Simulation summary

| formula | symmetry | theory | result |
|---|---|---|---|
| VSrSi$_2$O$_6$ | No. 15 | r²SCAN+U | valence-band hole effective mass at an angle of 4° to a 29 m₀; m*$_h$,b 34 m₀ |
| S$_2$O$_5$F$_2$ | No. 114 | r²SCAN+rVV10 | hole eff. mass (ab plane) 21 m₀ |
| SnCoBr$_6$ | No. 15 | r²SCAN+U+rVV10 | hole effective mass along [100] 2.5 m₀; m*$_h$,b 3.4 m₀; hole eff. mass (c direction) 44 m₀ |
| PdF4 | Fdd2 | r2SCAN | m*$_h$,b 6.7 m₀; hole eff. mass (c direction) 11 m₀; hole effective mass along [100] 11 m₀ |